First-principles data

r2SCAN+rVV10 gives a (001)-oriented surface of VMo2O8 [C2/m] a surface ionization energy of 7.28 eV. HSE06 hybrid DFT gives the (10-10) surface of CaGa2As2 [P63/mmc] (ending in Ga (out of GaAs) over As (out of GaAs) and Ca, from the bulk band edges) a surface ionization energy of 2.91 eV. r2SCAN+rVV10 predicts that the (001) surface of CdSnSbP [I212121] has a surface ionization energy of 5.08 eV. HSE06 hybrid DFT gives a (110)-oriented surface of Ag3NbSe2S2 [Cmm2] (a half-occupied layer of Ag termination above Se, from the bulk band edges) a surface ionization energy of 4.89 eV. r2SCAN+rVV10 predicts that a (100)-oriented surface of CsOH·3H2O [P21/c] (Cs termination above O, from the bulk band edges) has a surface ionization energy of 5.78 eV. r2SCAN meta-GGA predicts that a (100)-oriented surface of Mn2VO5 [C2/c] has a surface ionization energy of 5.49 eV. HSE06 hybrid DFT gives the (111) surface of AgBiFe2O6(O2) [P1] (ending in half a plane of O over O, from the bulk band edges) a surface ionization energy of 6.80 eV. HLE16 gives a sheet of YI3 an ionization potential of 8.20 eV. r2SCAN meta-GGA predicts that a (332)-oriented surface of ordered In1.5Ga0.5O3 [Ia-3] (O (out of In2O2) termination above a half-occupied layer of In2O2, In4O6 (out of In4O8) and O, from the bulk band edges) has a surface ionization energy of 6.73 eV. r2SCAN meta-GGA predicts that a (111)-oriented surface of Gd4Hf3O12 [P-1] (O termination above O and O, from the bulk band edges) has a surface ionization energy of 6.47 eV. HSE06 hybrid DFT gives a (33-1)-oriented surface of GaAl2P3 [Cc] (GaAl2P3 termination above GaAl2P3, from the bulk band edges) a surface ionization energy of 6.07 eV. r2SCAN+rVV10 gives a (102)-oriented surface of InSbS3 [Pnma] (S termination above InSbS, from the bulk band edges) a surface ionization energy of 6.27 eV. r2SCAN+rVV10 gives a (100)-oriented surface of rock-salt barium polonide a surface ionization energy of 4.39 eV. r2SCAN meta-GGA predicts that a (001)-oriented surface of K2NaTlO3 [P21/c] (2 O termination above NaTl, from the bulk band edges) has a surface ionization energy of 4.75 eV. r2SCAN+rVV10 predicts that a (100)-oriented surface of RbSb2 [C2/m] (Rb termination above Sb, from the bulk band edges) has a surface ionization energy of 2.66 eV. r2SCAN meta-GGA predicts that the (100) surface of Ca2Nb2O7 [P21] (ending in half a plane of O over Nb, from the bulk band edges) has a surface ionization energy of 6.75 eV. r2SCAN+U predicts that a (10-2)-oriented surface of iron(II) pyroborate (Fe2B2O5) [P-1] (O termination above O and Fe2B2O, from the bulk band edges) has a surface ionization energy of 4.90 eV. HSE06 hybrid DFT predicts that the (010) surface of AuAlSe2 [Ibam] (ending in Se over AuAl, from the bulk band edges) has a surface ionization energy of 5.24 eV. HISS gives a (110)-oriented surface of MgZn2Te3 [C2221] (11.8 Å film) a surface ionization energy of 6.41 eV. HSE06 hybrid DFT predicts that a (130)-oriented surface of CaAlO(BO3) [Ccc2] (O termination above Ca (out of CaB), B (out of CaB), O and 3 O, from the bulk band edges) has a surface ionization energy of 7.76 eV. r2SCAN+rVV10 predicts that the (001) surface of Nd2(C2O4)3·6H2O [P-1] (ending in H over CO, from the bulk band edges) (remark: 4f levels left out) has a surface ionization energy of 5.42 eV. HSE06 hybrid DFT predicts that a (10-10)-oriented surface of caesium dithionate (Cs2S2O6) [P63mc] (a half-occupied layer of Cs termination above O, from the bulk band edges) has a surface ionization energy of 6.59 eV. r2SCAN+SOC predicts that the (100) surface of Cd5S3Se2 [Immm] (7.7 Å film) has a surface ionization energy of 5.35 eV. r2SCAN meta-GGA gives the (0001) surface of Ba2La3Si3O12F [P63/m] (ending in half a plane of Ba over 3 O, La3Si3O6F, 3 O, 2 Ba and 3 O, from the bulk band edges) a surface ionization energy of 5.70 eV.